At the r²SCAN level, Sc4Bi2PSe (P2/m, monoclinic) shows an energy above hull (E_hull) of 80 meV atom⁻¹, a cohesive energy of 4.60 eV per atom, a D(EF) of 0.39 per eV per atom, a γ_bare of 7.28 mJ/(mol K²), a mass density of 6.37 g/cc and a formation energy with SOC of -1.266 eV per atom. According to r²SCAN+rVV10, WOBr4 (I4, tetragonal) has a CV at 50 K of 59.4 J/(mol K), a CV at 100 K of 97.2 J/(mol K), a CV at 200 K of 126.0 J/(mol K), a CV at 298 K of 135.6 J/(mol K), a CV at 600 K of 145.2 J/(mol K) and a CV at 1000 K of 148.2 J/(mol K). According to r²SCAN, Ti6CuZn5 (Cmmm, orthorhombic) has an energy above hull (E_hull) of 39 meV atom⁻¹, a cohesive energy of 3.48 eV per atom, a D(EF) of 0.29 per eV per atom, a γ_bare of 8.4 mJ/(mol K²) and a mass density of 6.15 g/cc. According to r²SCAN, RbLiF2 (C2/c, monoclinic) has a phonon entropy at 50 K of 15.2 J/(mol K), a phonon entropy at 100 K of 41.6 J/(mol K), a phonon entropy at 200 K of 85.2 J/(mol K), a phonon entropy at 298 K of 116.8 J/(mol K), a phonon entropy at 600 K of 180.8 J/(mol K) and a phonon entropy at 1000 K of 230.4 J/(mol K). At the PBEsol+DMFT level, V3W (Fm-3m) shows a γ of 16.280 mJ/(mol K²). According to r²SCAN, Gd3Mg3AuTl2 (P-62m, hexagonal) has an energy above hull (E_hull) of 0.0 meV atom⁻¹, a cohesive energy of 3.28 eV per atom, a D(EF) of 0.42 per eV per atom, a γ_bare of 9.00 mJ/(mol K²), a mass density of 8.52 g/cc and a formation energy with SOC of -0.566 eV per atom. At the PBEsol+DMFT level, a (100)-oriented BaPdSi3 surface (I4mm, tetragonal) (4.4 Å film) shows a γ of 5.875 mJ/(mol K²). According to r²SCAN+U+rVV10, Ta2VF12 (P-1, triclinic) has a CV at 50 K of 76 J/(mol K), a CV at 100 K of 160 J/(mol K), a CV at 200 K of 256 J/(mol K), a CV at 298 K of 303 J/(mol K), a CV at 600 K of 352 J/(mol K) and a CV at 1000 K of 366 J/(mol K). At the PBEsol+DMFT level, TiV2Sb (P4_2/mmc, tetragonal) shows a γ of 19.864 mJ/(mol K²). According to r²SCAN, Sc4CoAg3 (P4/mmm, tetragonal) has an energy above hull (E_hull) of 12 meV atom⁻¹, a cohesive energy of 3.96 eV per atom, a D(EF) of 0.66 per eV per atom, a γ_bare of 12.48 mJ/(mol K²) and a mass density of 6.19 g/cc. At the PBEsol+DMFT level, VN2S6 (R3, rhombohedral) (+2.25% biaxial strain in the (0001) plane) shows a γ of 12.033 mJ/(mol K²). According to r²SCAN, AuIn8Sn2 (C2/m, monoclinic) has a cohesive energy of 2.66 eV per atom, a D(EF) of 0.43 per eV per atom, a γ_bare of 11.1 mJ/(mol K²), a mass density of 7.71 g/cc and a formation energy with SOC of -0.015 eV per atom.